First-principles data

Q: What does r²SCAN give for PtAu2Zn2 (space group Cmmm)?
A: The unscreened plasma energy of free electrons is 7.31 eV, the least unscreened plasma energy over polarisations is 6.71 eV, the plasmonic quality −ε1/ε2 at 633 nm is 0.75, the sunlight absorbed by an opaque piece is 31 %, the daylight through a 10 nm film is 33 % and the width of hyperbolic range is 0.00 eV.

Q: What does r²SCAN give for Pd$_5$ScY$_4$ (space group No. 123)?
A: The unscreened plasma energy of free electrons is 5.85 eV, the least unscreened plasma energy over polarisations is 5.30 eV, the lowest plasmon is 11.10 eV, the plasmonic quality −ε1/ε2 at 633 nm is 0.88, the sunlight absorbed by an opaque piece is 39 % and the daylight through a 10 nm film is 51 %.

Task: estimate the r²SCAN result for Ni$_3$PdY$_4$ (space group No. 25).
Answer: unscreened plasma energy of free electrons 4.14 eV, least unscreened plasma energy over polarisations 2.89 eV, lowest plasmon 12.10 eV, plasmonic quality −ε1/ε2 at 633 nm 0.15, sunlight absorbed by an opaque piece 41 % and daylight through a 10 nm film 26 %

Task: estimate the r²SCAN result for TaRuZn (space group Cmcm).
Answer: unscreened plasma energy of free electrons 5.04 eV, least unscreened plasma energy over polarisations 3.31 eV, lowest plasmon 16.68 eV, sunlight absorbed by an opaque piece 46 %, daylight through a 10 nm film 23 % and width of hyperbolic range 0.00 eV

Q: What does r2SCAN+rVV10 give for Sc3CF3 (space group R-3)?
A: The unscreened plasma energy of free electrons is 1.98 eV, the least unscreened plasma energy over polarisations is 0.74 eV, the lowest plasmon is 0.92 eV, the width of clear window above plasmon is 0.00 eV, the sunlight absorbed by an opaque piece is 68 % and the daylight through a 10 nm film is 62 %.

Task: estimate the r²SCAN result for Ga$_2$Ni$_2$Sr (space group No. 139).
Answer: unscreened plasma energy of free electrons 5.29 eV, least unscreened plasma energy over polarisations 4.74 eV, lowest plasmon 13.16 eV, plasmonic quality −ε1/ε2 at 633 nm 0.51, sunlight absorbed by an opaque piece 39 % and daylight through a 10 nm film 39 %

Q: What does r²SCAN give for Ir$_2$Mo (space group No. 63)?
A: The unscreened plasma energy of free electrons is 6.04 eV, the least unscreened plasma energy over polarisations is 4.53 eV, the sunlight absorbed by an opaque piece is 36 %, the daylight through a 10 nm film is 10 %, the width of hyperbolic range is 0.00 eV and the mean interband ε2 from 800 to 2500 nm is 34.

Q: What does r²SCAN give for Sc$_2$Si$_2$Zn (space group No. 127)?
A: The unscreened plasma energy of free electrons is 3.00 eV, the least unscreened plasma energy over polarisations is 2.67 eV, the lowest plasmon is 16.11 eV, the sunlight absorbed by an opaque piece is 47 %, the daylight through a 10 nm film is 24 % and the width of hyperbolic range is 0.00 eV.